DFT results

With DFT-r2SCAN, we obtain for Mg6Rh2Pd (P-3m1) an EFG Vzz (Rh) of -1.20 ×10²¹ V/m², an asymmetry parameter η of the Rh EFG tensor of 0.00, an EFG Vzz (Pd) of 1.24 ×10²¹ V/m², an asymmetry parameter η of the Pd EFG tensor of 0.00, a Pd quadrupolar coupling magnitude of 19.8 MHz and a highest nuclear quadrupole resonance frequency of palladium of 5.94 MHz.
Calculations on Ac4PdO7 (C2/m) with DFT-HSE06 yield a theoretical Eg of 1.9 eV.
With DFT-HSE06, we obtain for C10H15CuN3O4 (P-1) a max. abs. magnetic moment per Cu atom (within atomic spheres) of 0.75 Bohr magnetons.
Calculations on KBiO2(001) surface (C2/c) (top layer O, then KBi, from the bulk band edges) with DFT-HSE06 yield an E_vac − E_VBM of 4.8 eV.
With DFT-PBEsol, we obtain for HfZrCS (P-6m2) a wavenumber of the lowest-lying optical phonon at the Brillouin zone centre (negative if imaginary) of 87.76 1/cm, a basal-plane ρe-ph at 300 K of 10.90 uOhm cm, a c-axis resistivity due to electron-phonon scattering at 300 K of 20.52 uOhm cm, a λ of 0.139 and an electron MFP at 300 K of 23.48 nm.
With DFT-HSE06, we obtain for RaS2 (C2/c) (+0.8% isotropic strain within the (001) plane) a theoretical Eg of 2.9 eV.
With GW (G0W0@r2SCAN), we obtain for stannite-type Cu2FeSnSe4 a quasiparticle renormalization factor Z at the VBM of 0.59 and a quasiparticle renormalization factor Z at the CBM of 0.71.
With DFT-r2SCAN, we obtain for VPd6Tl (P4/mmm) a per-atom electron population of the occupied Tl(6p) states of 1.8 and an EF-referenced center of mass of the occupied Tl 6p partial DOS of -3.62 eV.
Calculations on Hf3Mn2Ag (P4/mmm) (under 5 GPa) with DFT (LDA) yield an average DOS within approximately ±0.2 eV of the Fermi level of 0.753 states/eV per atom.
With DFT-r2SCAN, we obtain for MgZn6Al2 (Immm) an Al quadrupolar coupling magnitude of 3.43 MHz and a highest nuclear quadrupole resonance frequency of aluminum of 0.955 MHz.
With the RPA on the bulk modulus (on r2SCAN's orbitals), we obtain for InBi (Fm-3m) a B0 (RPA) of 52 GPa.
With DFT-PBEsol, we obtain for Al3As2Sb (Immm) a volume per atom of 20 Å³/atom.
Calculations on Ba2CoInO5 (P2_1) with r2SCAN+U yield a heat of formation of -2.2 eV atom⁻¹.
With r2SCAN+rVV10, we obtain for Ga7Se10 (R32) a heat of formation of -0.7 eV atom⁻¹.
Calculations on Cd2Zn3S4Se (I-4m2) with DFT-PBEsol (remark: doubtful) yield an ε∞ (isotropic average) of 6.592 and a mean long-wavelength refractive index of 2.568.
With DFT-HSE06, we obtain for Cs2NaYCl6 (Fm-3m) a theoretical Eg of 6.5 eV.